Simulation summary

SOGGA gives SnV$_3$C$_2$Ge$_2$ (space group Pmm2) a volume of the unit cell (Z = 1) of 132.7 Å³ and a volume per atom of 16.59 Å³.
DFT-PBEsol gives BaLaNiPO$_6$ (space group Cm) a volume of the unit cell (Z = 2) of 221.6 Å³ and a volume per atom of 11.08 Å³.
r²SCANh predicts that La$_{24}$In$_7$BO$_{48}$ (space group Cm) has a volume of the unit cell of 2592 Å³ and a number of atoms in the cell of 160.
DFT-PBEsol predicts that BeAg2TiS4 (space group I-42m) has a volume of the unit cell (Z = 2) of 312.2 Å³.
DFT-PBEsol predicts that La$_4$Ac$_2$O$_6$Te$_3$ (space group I4/mmm) has a volume of the unit cell (Z = 2) of 669.3 Å³ and a volume per atom of 22.31 Å³.
DFT-PBEsol gives Cs$_3$ClI$_2$ (space group P$\bar{3}$m1) a volume of the unit cell (6 atoms) of 300.5 Å³.
DFT (LDA) predicts that ordered In$_{0.6}$Al$_{0.4}$Sb$_{0.4}$As$_{0.6}$ (space group R3m) has a volume of the unit cell (hexagonal axes, 30 atoms) of 835.6 Å³.
DFT-r2SCAN gives Co3RuSb12 (space group R-3) a volume of the unit cell (hexagonal axes) of 1140 Å³ and a number of atoms in the cell of 48.
WC predicts that LiLa$_2$O$_3$H (space group Immm) has a volume of the unit cell (Z = 2) of 170.5 Å³.
DFT-PBEsol predicts that AlBNAs (space group R3m) has a volume of the unit cell (hexagonal axes, 12 atoms) of 148.9 Å³.
DFT-r2SCAN predicts that PtCuBe$_2$ (space group P2$_1$) has a volume of the unit cell of 87.52 Å³ and a number of formula units Z of 2.
DFT-r2SCAN predicts that pyrochlore Sc$_2$Si$_2$O$_7$ has a volume of the unit cell of 804.5 Å³ and a number of atoms in the cell of 88.
PBE+D3(BJ) predicts that AlBN$_2$ (space group P$\bar{6}$m2) has a volume of the unit cell of 44.42 Å³, a number of atoms in the cell of 4 and a volume per atom of 11.10 Å³.
MACE-MPA-0 (machine-learned potential) gives MnCoNi (space group P3m1) a volume of the unit cell (3 atoms) of 34.26 Å³ and a volume per atom of 11.42 Å³.
MACE-MPA-0 (machine-learned potential) gives VOs2Al (space group Fm-3m) a volume of the unit cell of 217.9 Å³ and a number of atoms in the cell of 16.
DFT-r2SCAN predicts that La$_5$As$_4$S (space group Immm) has a volume of the unit cell of 579.0 Å³, a number of formula units Z of 2 and a volume per atom of 28.95 Å³.
PET-OMat-S (machine-learned potential) gives ScAlN2 (space group P3m1) a volume of the unit cell of 50.36 Å³ and a number of atoms in the cell of 4.
HISS gives SrPtO$_3$ (space group Imma) a volume of the unit cell of 241.5 Å³, a number of atoms in the cell of 20 and a volume per atom of 12.08 Å³.
DFT-r2SCAN predicts that Ti2CrTc3 (space group Cmmm) has a volume of the unit cell (12 atoms) of 169.6 Å³ and a volume per atom of 14.13 Å³.
vdW-DF-cx gives 6R-PbI2 (space group R-3m) a volume of the unit cell (hexagonal axes, 9 atoms) of 377.6 Å³ and a volume per atom of 41.95 Å³.
DFT-r2SCAN predicts that CaMg$_4$Rh$_6$Sb$_6$ (space group Im$\bar{3}$m) has a volume of the unit cell of 680.7 Å³, a number of formula units Z of 2 and a volume per atom of 20.02 Å³.
MACE-MPA-0 (machine-learned potential) predicts that Ca2Hg2Zn3S7 (space group Cm) has a volume of the unit cell of 700.6 Å³, a number of formula units Z of 2 and a volume per atom of 25.02 Å³.
DFT-PBE gives FeBiP (space group P2$_1$/c) a volume of the unit cell (12 atoms) of 218.6 Å³.
PET-OMAD-S (machine-learned potential) predicts that ordered ZrSi$_{0.5}$Ge$_{0.5}$ (space group Pmmm) has a volume of the unit cell of 72.24 Å³ and a number of atoms in the cell of 4.